Q: What does r2SCAN give for ordered Hf0.5Ti0.5C (R-3m)?
A: The N(EF) with SOC is 0.13 per eV per atom and the binding energy per atom relative to free atoms (SOC included) is 7.46 eV per atom.

Q: What does r2SCAN give for Mn2CoSb (Imm2)?
A: The N(EF) with SOC is 0.58 per eV per atom.

Q: What does r2SCAN give for TiWC (P2_1/c)?
A: The N(EF) with SOC is 0.25 per eV per atom and the binding energy per atom relative to free atoms (SOC included) is 7.13 eV per atom.

Q: What does r2SCAN give for Mn2Ir (Pnma)?
A: The N(EF) with SOC is 0.67 per eV per atom and the binding energy per atom relative to free atoms (SOC included) is 4.64 eV per atom.